Calculated properties

[r2SCAN with HSE06 band edges] RuPS in P21/c, S vacancy, in the growth that favours it most: ΔH_f (E_F = E_VBM + E_g/2) = 3.06 eV
[r2SCAN+rVV10 with HSE06 band edges] triclinic ScPSe3S in P-1, triclinic, substitutional nitrogen impurity at the sulfur site (N_S), in the growth that favours it most (remark: further charges may be stable): ΔH_f (E_F = E_VBM + E_g/2) = 1.67 eV
[r2SCAN with HSE06 band edges] MgF2 in Pbcn, Cl on F's site, in the growth that favours it most: ΔH_f (E_F = E_VBM + E_g/2) = 1.27 eV
[r2SCAN with HSE06 band edges] wurtzite gallium monoarsenide, substitutional carbon impurity at the arsenic site (C_As), in the growth that favours it most: ΔH_f (E_F = E_VBM + E_g/2) = 1.43 eV
[r2SCAN with HSE06 band edges] dolomite-type CaSn(BO3)2, boron vacancy (V_B), in the growth that favours it most (remark: further charges may be stable): ΔH_f (E_F = E_VBM + E_g/2) = 4.60 eV
[r2SCAN with HSE06 band edges] monoclinic Sr2Sb2O2Se3 in C2/m, monoclinic, substitutional nitrogen impurity at the selenium site (N_Se), site 4i at 0.37 0 0.3, in the growth that favours it most (remark: By its imaginary polar vibration the perfect crystal would distort at 0 K, and these numbers are for the undistorted form): ΔH_f (E_F = E_VBM + E_g/2) = 2.27 eV
[r2SCAN+rVV10 with HSE06 band edges] orthorhombic BiSbSe3 in Pnma, interstitial H, in the growth that favours it most: ΔH_f (E_F = E_VBM + E_g/2) = 0.95 eV
[r2SCAN+rVV10 with HSE06 band edges] monoclinic GeSb4S7 in P2_1/m, monoclinic, substitutional tellurium impurity at the antimony site (Te_Sb), site 2e at 0.42 0.25 0.88, in the growth that favours it most: ΔH_f (E_F = E_VBM + E_g/2) = 1.30 eV
[r2SCAN+rVV10 with HSE06 band edges] orthorhombic YMgAlSe4 in Imma, orthorhombic, substitutional silicon impurity at the aluminum site (Si_Al), in the growth that favours it most: ΔH_f (E_F = E_VBM + E_g/2) = 0.31 eV
[r2SCAN with HSE06 band edges] YCo3O6 in C2/m, O vacancy, site 8j at 0.23 0.33 0.69, in equilibrium with the phases into which the crystal would decompose: ΔH_f (E_F = E_VBM + E_g/2) = 3.17 eV
[r2SCAN+rVV10 with HSE06 band edges] Ag3NbSe2S2 in Cmm2, F on Se's site, in the growth that favours it most: ΔH_f (E_F = E_VBM + E_g/2) = 2.37 eV
[r2SCAN with HSE06 band edges] tetragonal CuZn2AlSe4 in I-42m, tetragonal, substitutional magnesium impurity at the aluminum site (Mg_Al), in the growth that favours it most: ΔH_f (E_F = E_VBM + E_g/2) = 0.14 eV
[r2SCAN with HSE06 band edges] brannerite-type magnesium metavanadate in C2/m, monoclinic, substitutional chlorine impurity at the oxygen site (Cl_O), site 4i at 0.35 0 0.89, in the growth that favours it most: ΔH_f (E_F = E_VBM + E_g/2) = 0.79 eV
[r2SCAN with HSE06 band edges] cubic barium aluminum niobate in Fm-3m, cubic, barium vacancy (V_Ba), in the growth that favours it most (remark: further charges may be stable): ΔH_f (E_F = E_VBM + E_g/2) = 1.72 eV
[r2SCAN+rVV10 with HSE06 band edges] trigonal Mg2Ga2SeS4 in P-3m1, trigonal, selenium-on-sulfur antisite defect (Se_S), site 2d at 1/3 2/3 0.4, in the growth that favours it most: ΔH_f (E_F = E_VBM + E_g/2) = -0.09 eV
[r2SCAN with HSE06 band edges] orthorhombic CoSbS3 in Pnma, orthorhombic, substitutional tellurium impurity at the antimony site (Te_Sb), in the growth that favours it most (remark: further charges may be stable): ΔH_f (E_F = E_VBM + E_g/2) = 0.77 eV
[r2SCAN+rVV10 with HSE06 band edges] orthorhombic Ba2Ge2Te5 in Pna2_1, orthorhombic, substitutional arsenic impurity at the tellurium site (As_Te), site 4a at 0.06 0.68 0.95, in the growth that favours it most: ΔH_f (E_F = E_VBM + E_g/2) = 0.59 eV
[r2SCAN with HSE06 band edges] monoclinic Bi3InMo2O12 in C2/c, monoclinic, substitutional vanadium impurity at the indium site, in the growth that favours it most: ΔH_f (E_F = E_VBM + E_g/2) = 0.04 eV
[r2SCAN with HSE06 band edges] Sr4Hf3SnO12 in P-1, Li on Sr's site, site 2i at 0.01 0.52 0.25, in the growth that favours it most: ΔH_f (E_F = E_VBM + E_g/2) = 0.25 eV
[r2SCAN with HSE06 band edges] tetragonal Cu2InBSe4 in I-4, tetragonal, substitutional tin impurity at the indium site (Sn_In), in the growth that favours it most: ΔH_f (E_F = E_VBM + E_g/2) = 0.91 eV
[r2SCAN with HSE06 band edges] orthorhombic Y3TaO7 in Cmcm, orthorhombic, oxygen vacancy (V_O), site 16h at 0.2 0.38 0.53, in the growth that favours it most (remark: The perfect crystal gains by a distortion that a defect or a carrier set off in another calculation, so it is probably unstable at 0 K, and these numbers are for the undistorted form): ΔH_f (E_F = E_VBM + E_g/2) = -1.35 eV
[r2SCAN+rVV10 with HSE06 band edges] orthorhombic Ba2ZnSb2 in Ibam, orthorhombic, hydrogen at an interstitial site (H_i), in the growth that favours it most: ΔH_f (E_F = E_VBM + E_g/2) = 1.27 eV
[r2SCAN+rVV10 with HSE06 band edges] monoclinic Zn2TeSe in Cm, monoclinic, selenium self-interstitial (Se_i), in the growth that favours it most: ΔH_f (E_F = E_VBM + E_g/2) = 2.74 eV
[r2SCAN with HSE06 band edges] rhombohedral CdAl4As4Se in R3m, rhombohedral, substitutional lithium impurity at the cadmium site (Li_Cd), in the growth that favours it most (remark: further charges may be stable): ΔH_f (E_F = E_VBM + E_g/2) = 0.20 eV
[r2SCAN with HSE06 band edges] rhombohedral BaTa2V2O11 in R-3m, rhombohedral, oxygen vacancy (Vac_O), site 9d at 0.5 0 0.5, in the growth that favours it most (remark: further charges may be stable; By its imaginary polar vibration the perfect crystal would distort at 0 K, and these numbers are for the undistorted form): ΔH_f (E_F = E_VBM + E_g/2) = 0.00 eV
[r2SCAN+rVV10 with HSE06 band edges] Ag2CdSiSe4 in I-42m, F on Se's site, in the growth that favours it most: ΔH_f (E_F = E_VBM + E_g/2) = 1.33 eV
[r2SCAN with HSE06 band edges] rhombohedral barium magnesium carbonate in R-3c, rhombohedral, magnesium-on-barium antisite defect (Mg_Ba), in the growth that favours it most (remark: further charges may be stable): ΔH_f (E_F = E_VBM + E_g/2) = 1.90 eV
[r2SCAN+rVV10 with HSE06 band edges] tetragonal MgIn2SnAs4 in I-42m, tetragonal, magnesium vacancy (V_Mg), in the growth that favours it most (remark: further charges may be stable): ΔH_f (E_F = E_VBM + E_g/2) = 2.04 eV
[r2SCAN with HSE06 band edges] orthorhombic barium carbonate in Pmmn, orthorhombic, substitutional nitrogen impurity at the oxygen site (N_O), site 4e at 0.25 0.55 0.63, in the growth that favours it most: ΔH_f (E_F = E_VBM + E_g/2) = 1.68 eV
[r2SCAN with HSE06 band edges] hexagonal barium aluminum borate difluoride in P-62c, hexagonal, aluminum vacancy (V_Al), in the growth that favours it most: ΔH_f (E_F = E_VBM + E_g/2) = 1.85 eV
[r2SCAN with HSE06 band edges] tetragonal LaZnSbO in P4/nmm, tetragonal, substitutional magnesium impurity at the lanthanum site (Mg_La), in the growth that favours it most: ΔH_f (E_F = E_VBM + E_g/2) = 1.21 eV
[r2SCAN+rVV10 with HSE06 band edges] monoclinic PdGeSeS2 in C2/m, monoclinic, hydrogen at an interstitial site (H_i), in the growth that favours it most (remark: further charges may be stable): ΔH_f (E_F = E_VBM + E_g/2) = 1.14 eV